Calculations on magnesium tin nitride (space group Pna21, orthorhombic) with DFT (r2SCAN) yield a mean static permittivity of 9.5, a mean polar phonon of 83 meV and a mean phonon of 49 meV.